First-principles data

At the DFT (r2SCAN) level, CoMn$_{2}$ [Imma, no. 74] shows a formation energy per atom of -0.11 eV/atom.

At the RPA@r2SCAN level, AgPd$_{2}$Sb [P4/mmm, no. 123] (remark: doubtful: it includes the strain energy of another functional's geometry) shows a formation energy per atom of -0.29 eV/atom.

At the MS2 level, CoNi$_{2}$Zn [P4/mmm, no. 123] shows a formation energy per atom of -0.10 eV/atom.

According to DFT (PBEsol), GeSiY [P6/mmm, no. 191] ((2,2) superlattice) has a formation energy per atom of -0.57 eV/atom.

At the DFT (r2SCAN) level, CaHfO$_{6}$Te [P312, no. 149] shows a formation energy per atom of -2.54 eV/atom.

As measured, O3Sm2 (cubic, Ia-3) has a formation enthalpy of -1814.4 kJ/mol (298 K). According to hybrid DFT (HSE06), cubic O$_{3}$Sm$_{2}$ (ISPIN = 1) has a formation energy per atom of -3.57 eV/atom.

Measurements on K2O (Fm-3m) find a formation enthalpy of -361.5 kJ/mol (298 K). According to PET-MAD (a learned potential that was trained on r2SCAN), at its own relaxed structure and not DFT's, antifluorite K2O [Fm-3m] has a formation energy per atom of -1.18 eV/atom.

According to DFT (r2SCAN), La2PdNiSb2 [P-6m2] has a formation energy per atom of -1.10 eV/atom.

At the DFT (r2SCAN) level, Ga$_{2}$SiTe [I$\bar{4}$2d, no. 122] shows a formation energy per atom of -0.20 eV/atom.

At the PET-OMat (a learned potential that was trained on PBE), at its own relaxed structure and not DFT's level, LuAu2 [I4/mmm] shows a formation energy per atom of -0.91 eV/atom.

At the r2SCAN+rVV10 level, I$_{4}$InLiO$_{12}$ [P$\bar{1}$, no. 2] shows a formation energy per atom of -0.80 eV/atom.

According to DFT (r2SCAN), Mg$_{3}$Pd$_{2}$Si [C2/m, no. 12] has a formation energy per atom of -0.45 eV/atom.

According to DFT (r2SCAN), AuGaSn$_{3}$ [C2/c, no. 15] has a formation energy per atom of 0.03 eV/atom.

At the r2SCAN+rVV10 level, CaCuPmSe$_{3}$ [P2$_{1}$/m, no. 11] shows a formation energy per atom of -1.71 eV/atom.

According to DFT-LDA, Pt2NiAgCo8 [P2/m] (remark: doubtful: it includes the strain energy of another functional's geometry) has a formation energy per atom of 0.10 eV/atom.

According to DFT (PBEsol), LuO2 [C2/m] has a formation energy per atom of -3.01 eV/atom.